Computed values

* KNi2P4 [I4/mmm, #139]: PBEsol unit-cell volume (14 atoms) 234.8 Å³
* SbScO3 [R3m, #160]: LDA conventional cell volume (hexagonal axes, 15 atoms) 210.4 Å³
* Y3GaN [Pm-3m, #221]: rev-vdW-DF2 unit-cell volume 105.0 Å³, number of atoms in the cell 5
* AgGaTeS [Cc, #9]: r²SCANh unit cell volume (16 atoms) 411.2 Å³
* Pd2Cu [P63/mmc]: PBEsol unit-cell volume 81.68 Å³, number of formula units Z 2
* ordered AgCl0.75Br0.25 [P4/mmm, #123]: GFN1-xTB (tight binding) unit-cell volume (8 atoms) 159.2 Å³
* Bi15FeV16O64 [I-4m2, #119]: r2SCAN cell volume (192 atoms) 2707 Å³, volume per atom 14.10 Å³
* ScGaAl2N4 [P-42m]: PBE conventional cell volume 95.14 Å³, number of atoms in the cell 8
* Mg2Sn2GeO8 [C2, #5]: mBEEF conventional cell volume 305.0 Å³, number of formula units Z 2
* tetragonal WO3 [P4/ncc, #130]: PET-OMAD-S (machine-learned potential) unit cell volume 218.6 Å³, number of formula units Z 4, volume per atom 13.66 Å³
* LiTi3N4 [Cmmm]: r2SCAN volume of the unit cell (Z = 2) 148.3 Å³
* LiCN [Pnma, #62]: PBE cell volume (12 atoms) 219.8 Å³, volume per atom 18.32 Å³
* CdBeS2 [Pna21, #33]: r2SCAN cell volume V 305.8 Å³, number of formula units Z 4, volume per atom 19.11 Å³
* CoIr2Zn [P4mm, #99]: r2SCAN (remark: doubtful) cell volume (Z = 1) 52.74 Å³
* InBSb2 [R3m, #160]: PBE volume of the unit cell (hexagonal axes) 321.0 Å³, number of atoms in the cell 12
* AgAsSe2 [R-3m, #166]: r2SCAN cell volume (hexagonal axes) 257.3 Å³, number of formula units Z 3
* CsAuSnS3 [C2/m, #12]: r²SCAN+rVV10 volume of the unit cell (24 atoms) 725.3 Å³, volume per atom 30.22 Å³
* ZrHfMoSi6 [P2, #3]: PBE cell volume (Z = 1) 138.5 Å³, volume per atom 15.39 Å³
* Na3EuBi2S6 [C2/m, #12]: r2SCAN cell volume (Z = 2) 572.9 Å³
* RbBa2P5O15 [Pc, #7]: revPBE cell volume V (Z = 2) 768.7 Å³, volume per atom 16.71 Å³
* RbTlCoI4 [P21/m, #11]: r²SCAN+U+rVV10 unit-cell volume (14 atoms) 562.7 Å³, volume per atom 40.19 Å³
* RbMgBiBr6 [P312]: LDA (remark: doubtful: it relaxed to a cell whose proportions differ from the given one's by over 8%) unit cell volume 304.4 Å³, number of formula units Z 1, volume per atom 33.83 Å³
* Nb2Fe3Ir [P63/mmc, #194]: r2SCAN unit cell volume 171.5 Å³, number of formula units Z 2
* Mn2FeO3 [P-3m1, #164]: SevenNet-l3i5 (machine-learned potential) volume of the conventional unit cell 68.16 Å³, number of formula units Z 1
* PdAuAgIn2 [P3m1, #156]: PBEsol volume of the conventional unit cell (Z = 1) 97.59 Å³, volume per atom 19.52 Å³
* NaMnF4 [P21/c, #14]: r²SCAN+U cell volume V 154.1 Å³, number of atoms in the cell 12, volume per atom 12.84 Å³
* KNbSe3 [R3m]: r2SCAN unit cell volume (hexagonal axes) 415.3 Å³, number of formula units Z 3
* HfGeO4 [P-421m]: PBE unit cell volume 134.7 Å³, number of atoms in the cell 12, volume per atom 11.22 Å³
* Hf3Co2Si3 [Cmcm, #63]: r2SCAN volume of the conventional unit cell 478.4 Å³, number of formula units Z 4
* Ni2AuCuSn4 [P-3m1, #164]: PBEsol conventional cell volume (8 atoms) 146.6 Å³, volume per atom 18.32 Å³
* Pb5S2I6 [C2/m, #12]: rVV10 volume of the conventional unit cell (26 atoms) 961.2 Å³
* AlB2-type YB2: PET-OMat-S (machine-learned potential) unit-cell volume 36.27 Å³, number of formula units Z 1, volume per atom 12.09 Å³